| compound | symmetry | system | method | result |
|---|---|---|---|---|
| SrBaGe₃ | Cmcm, no. 63 | - | r2SCAN | energy above hull 53 meV/atom; cohesive energy 3.71 eV/atom; states at Fermi level 0.56 per eV per atom; unenhanced Sommerfeld coefficient 6.55 mJ/(mol K²); density 5.12 g/cm³ |
| ScMoSnN | P-6m2 | - | PBEsol+DMFT | electronic heat capacity coefficient γ 4.048 mJ/(mol K²) |
| OsU₃Tl₂O₁₂ | Cm, no. 8 | - | r2SCAN | energy above hull 52 meV/atom; cohesive energy 5.97 eV/atom; states at Fermi level 0.52 per eV per atom; unenhanced Sommerfeld coefficient 22.1 mJ/(mol K²); density 7.59 g/cm³; formation energy with spin-orbit coupling -2.505 eV/atom |
| CoSrN | P4₂/mmc, no. 131 | - | r2SCAN | energy above hull 10 meV/atom; cohesive energy 4.35 eV/atom; states at Fermi level 0.06 per eV per atom; unenhanced Sommerfeld coefficient 0.39 mJ/(mol K²); density 5.26 g/cm³ |
| W₈V | I4/mmm, no. 139 | - | PBEsol+DMFT | electronic heat capacity coefficient γ 8.910 mJ/(mol K²) |
| Fe2CoIr5 | I4/mmm | - | r2SCAN | energy above hull 51 meV/atom; cohesive energy 6.28 eV/atom; states at Fermi level 0.92 per eV per atom; unenhanced Sommerfeld coefficient 17.44 mJ/(mol K²); density 17.49 g/cm³; formation energy with spin-orbit coupling -0.076 eV/atom |
| Cr₆W₇ | R3̄m, no. 166 | - | r2SCAN | energy above hull 254 meV/atom; cohesive energy 5.65 eV/atom; states at Fermi level 1.13 per eV per atom; unenhanced Sommerfeld coefficient 34.6 mJ/(mol K²); density 14.65 g/cm³; formation energy with spin-orbit coupling 0.247 eV/atom |
| Al₆Cr₈Th₃YC₆ | Cm, no. 8 | double counting: fixed, bands: pbesol, kelvin: 600 | PBEsol+DMFT at 600 K with a fixed double counting | magnetic ions' share of the states at the poorer edge of the gap by DMFT, taken as 0 if there is no gap or a wide band sets it 0.00 %; electronic heat capacity coefficient by DMFT 98 mJ/(mol K²) |
| Ga₂Fe₃Mn₆Ti₆Si | C2/m, no. 12 | double counting: fixed, bands: pbesol, kelvin: 600 | PBEsol+DMFT at 600 K with a fixed double counting | magnetic ions' share of the states at the poorer edge of the gap by DMFT, taken as 0 if there is no gap or a wide band sets it 0.00 %; electronic heat capacity coefficient by DMFT 209 mJ/(mol K²) |
| CuPdRhTi | Pmmm, no. 47 | - | r2SCAN | energy above hull 1 meV/atom; cohesive energy 5.11 eV/atom; states at Fermi level 0.19 per eV per atom; unenhanced Sommerfeld coefficient 1.84 mJ/(mol K²); density 9.72 g/cm³ |
| Y₄Sb₂Te | I4̄2d, no. 122 | - | r2SCAN+rVV10 | energy above hull 69 meV/atom; cohesive energy 4.87 eV/atom; states at Fermi level 0.71 per eV per atom; unenhanced Sommerfeld coefficient 11.69 mJ/(mol K²); density 6.30 g/cm³; formation energy with spin-orbit coupling -1.231 eV/atom |
| Tc₂LaBa₃O₉ | P6₃/mmc, no. 194 | - | r2SCAN | energy above hull 18 meV/atom; cohesive energy 5.87 eV/atom; states at Fermi level 0.44 per eV per atom; unenhanced Sommerfeld coefficient 15.5 mJ/(mol K²); density 6.35 g/cm³ |
| Rh₃InTe₅ | P2/m, no. 10 | - | r2SCAN | energy above hull 0.0 meV/atom; cohesive energy 3.82 eV/atom; states at Fermi level 0.39 per eV per atom; unenhanced Sommerfeld coefficient 8.28 mJ/(mol K²); density 8.32 g/cm³; formation energy with spin-orbit coupling -0.474 eV/atom |
| TiMo4Co | C2/m | - | PBEsol+DMFT | electronic heat capacity coefficient γ 32.652 mJ/(mol K²) |
| Ag₁₃Pd₂ | P1̄, no. 2 | - | r2SCAN | energy above hull 3 meV/atom; cohesive energy 3.07 eV/atom; states at Fermi level 0.26 per eV per atom; unenhanced Sommerfeld coefficient 9.2 mJ/(mol K²); density 10.58 g/cm³ |
| Au₂Ti | I4/mmm, no. 139 | - | r2SCAN | energy above hull 0.0 meV/atom; cohesive energy 4.33 eV/atom; states at Fermi level 0.41 per eV per atom; unenhanced Sommerfeld coefficient 2.94 mJ/(mol K²); density 14.5 g/cm³; formation energy with spin-orbit coupling -0.516 eV/atom |
| Y₂CaO₄ | Pnma, no. 62 | - | a learned potential, harmonic, at constant volume, without any electrons' part, on a structure that the potential relaxed and DFT didn't | harmonic heat capacity at 298 K by a learned potential 142.8 J/(mol K) |
| NiCo₂V | R3̄m, no. 166 | - | r2SCAN | isochoric heat capacity (50 K) 10.8 J/(mol K); isochoric heat capacity (100 K) 46.4 J/(mol K); isochoric heat capacity (200 K) 80.4 J/(mol K); isochoric heat capacity (298 K) 90.4 J/(mol K); isochoric heat capacity (600 K) 97.2 J/(mol K); isochoric heat capacity (1000 K) 98.8 J/(mol K) |
| GaPd | P2₁3, no. 198 | - | r2SCAN | vibrational entropy (50 K) 7.4 J/(mol K); vibrational entropy (100 K) 25.8 J/(mol K); vibrational entropy (200 K) 54.4 J/(mol K); vibrational entropy (298 K) 73.0 J/(mol K); vibrational entropy (600 K) 107.0 J/(mol K); vibrational entropy (1000 K) 132.4 J/(mol K) |
| Rh₅AuSe₈ | F4̄3m, no. 216 | - | r2SCAN | energy above hull 54 meV/atom; cohesive energy 4.05 eV/atom; states at Fermi level 0.44 per eV per atom; unenhanced Sommerfeld coefficient 14.6 mJ/(mol K²); density 7.86 g/cm³; formation energy with spin-orbit coupling -0.421 eV/atom |
| Pt₃Si₂ | Cmcm, no. 63 | - | r2SCAN | energy above hull 71 meV/atom; cohesive energy 5.94 eV/atom; states at Fermi level 0.30 per eV per atom; unenhanced Sommerfeld coefficient 3.55 mJ/(mol K²); density 14.21 g/cm³; formation energy with spin-orbit coupling -0.634 eV/atom |
| Np₂UCs₃S₆ | C2/m, no. 12 | - | r2SCAN+rVV10 | energy above hull 0.0 meV/atom; cohesive energy 4.93 eV/atom; states at Fermi level 0.13 per eV per atom; unenhanced Sommerfeld coefficient 3.6 mJ/(mol K²); density 5.96 g/cm³; formation energy with spin-orbit coupling -1.836 eV/atom |
| Ni₄TiH | Cmmm, no. 65 | - | r2SCAN, harmonic | ratio of the lowest phonon gap's upper edge to its lower (1 if there is no gap) by r2SCAN 1.58; zero-point energy by r2SCAN 54.7 meV per atom; vibrational entropy at 298 K by r2SCAN 138.6 J/(mol K); harmonic heat capacity per volume at 298 K by r2SCAN 3.55 MJ/(m³·K) |
| Ir₂NbHf | P4/mmm, no. 123 | - | r2SCAN | energy above hull 94 meV/atom; cohesive energy 7.49 eV/atom; states at Fermi level 0.75 per eV per atom; unenhanced Sommerfeld coefficient 7.12 mJ/(mol K²); density 16.46 g/cm³; formation energy with spin-orbit coupling -0.730 eV/atom |